Simulation summary

Rh3YC in Pm-3m was studied in r2SCAN, where its density of states at the Fermi level equals 0.093 per eV per atom.

Within r2SCAN, V4C2SbS in P-6m2 is found to have a density of states at the Fermi level of 0.61 per eV per atom.

Within r2SCAN, AgPdSc4 in F-43m is found to have a density of states at the Fermi level of 1.02 per eV per atom.

Ni2MnP in Pnma was studied in r2SCAN, where its density of states at the Fermi level equals 0.35 per eV per atom.